Calculated properties

LiAlSe2 (No. 122) was studied in r²SCAN, where its cell volume V (Z = 4) equals 370.1 Å³.

Si3As4 (No. 220) was studied in LDA, where its cell volume V (28 atoms) equals 567.4 Å³ and its volume per atom equals 20.26 Å³.

Within r2SCAN+SOC, Mo10B4AsP (No. 97) is found to have a cell volume V of 402.9 Å³ and a number of formula units Z of 2.

CrOCl (No. 59) was studied in r2SCAN+D4, where its cell volume V equals 95.10 Å³ and its number of formula units Z equals 2.

RuO4 (No. 15) was studied in r²SCAN, where its cell volume V equals 312.8 Å³ and its number of formula units Z equals 4.

Within r²SCAN, MnRuSn (No. 62) is found to have a cell volume V of 196.7 Å³ and a number of atoms in the cell of 12.

Ag3Au4Zn2 (No. 12) was studied in r²SCAN, where its cell volume V equals 300.1 Å³ and its number of atoms in the cell equals 18.

Ag5Sn (No. 10) was studied in r²SCAN, where its cell volume V equals 109.6 Å³, its number of formula units Z equals 1 and its volume per atom equals 18.27 Å³.

Fe3B4 (No. 71) was studied in r²SCAN, where its cell volume V equals 108.4 Å³ and its number of formula units Z equals 2.

Within r²SCAN, Ba2HgS3 (No. 62) is found to have a cell volume V (24 atoms) of 683.8 Å³.

Cu4Sn (No. 125) was studied in HSE06, where its cell volume V equals 151.4 Å³ and its number of atoms in the cell equals 10.

Within r²SCAN, Fe4ZnGaN2 (P-6m2) is found to have a cell volume V of 85.84 Å³ and a number of atoms in the cell of 8.

Within PBE, CrVO4-type PVO4 (remark: not the ground state) is found to have a cell volume V of 268.8 Å³ and a number of atoms in the cell of 24.

Within r²SCAN, K2Dy3O(BO3)3 (No. 8) is found to have a cell volume V (Z = 2) of 470.5 Å³ and a volume per atom of 13.07 Å³.

Ba2Ge2Bi (P4/mbm) was studied in r²SCAN, where its cell volume V (10 atoms) equals 325.1 Å³ and its volume per atom equals 32.51 Å³.

Na2BiNbO6 (Fm-3m) was studied in MACE-MPA-0+D3(BJ) (machine-learned potential), where its cell volume V equals 545.3 Å³, its number of atoms in the cell equals 40 and its volume per atom equals 13.63 Å³.

BiTaO4 (I41/amd) was studied in PBEsol, where its cell volume V equals 375.6 Å³ and its number of atoms in the cell equals 24.

Within r2SCAN+U+rVV10, Cu5CdBr12 (No. 12) is found to have a cell volume V (36 atoms) of 918.7 Å³.

Within PBEsol, Sc4S3 (No. 65) is found to have a cell volume V (Z = 2) of 260.2 Å³.

Within PBE, GaAlNAs (Pmm2) is found to have a cell volume V of 66.40 Å³ and a number of formula units Z of 1.

RuRh (Pmmn) was studied in HISS, where its cell volume V equals 52.80 Å³ and its number of formula units Z equals 2.

Within rev-vdW-DF2, BeBr2 (No. 57) is found to have a cell volume V (12 atoms) of 296.3 Å³.

Al3Ga3N4As2 (P3m1) was studied in PBEsol, where its cell volume V equals 170.3 Å³ and its number of formula units Z equals 1.

Be4Br6ICl (No. 1) was studied in HSE06+D3, where its cell volume V equals 354.1 Å³ and its number of formula units Z equals 1.

Tl2Cu2SnS4 (Ibam) was studied in PBE+D3 (remark: D3 may have made this false), where its cell volume V (36 atoms) equals 851.4 Å³ and its volume per atom equals 23.65 Å³.

Within MEAM (force field), TiCo (No. 221) is found to have a cell volume V (Z = 1) of 24.93 Å³.

RbZnSb (No. 216) was studied in HSE06, where its cell volume V equals 372.9 Å³ and its number of atoms in the cell equals 12.

ZrTiSi4 (Amm2) was studied in PBE, where its cell volume V equals 188.2 Å³ and its number of formula units Z equals 2.

Within HSE06, Cd6SeTe5 (P3m1) is found to have a cell volume V (Z = 1) of 412.0 Å³.

Within r²SCAN, Na4Mg3CdH12 (No. 2) is found to have a cell volume V (20 atoms) of 225.0 Å³.

Within r²SCAN, HoPd2Ge (No. 62) is found to have a cell volume V (Z = 4) of 287.4 Å³ and a volume per atom of 17.96 Å³.

Within r²SCAN, K2Tm(CO3)(PO4) (P21/m) is found to have a cell volume V (Z = 2) of 393.4 Å³.